Computed values

Calculations on HfNbC2 (space group P4/nmm) (2 + 2 superlattice) with GGA-PBEsol yield a N(E) within ~0.4 eV of EF of 0.305 states/eV per atom, a polycrystalline shear modulus in the Voigt-Reuss-Hill approximation of 208.6 GPa, a VRH-averaged elastic modulus E of 502.0 GPa, a Hill-averaged Poisson ratio of 0.203, a speed of sound (longitudinal, polycrystalline) of 7.276 km s⁻¹ and an isotropic aggregate VS of 4.440 km s⁻¹.

With GGA-PBE, we obtain for Al (space group Fm-3m) a N(E) within ~0.4 eV of EF of 0.404 states/eV per atom.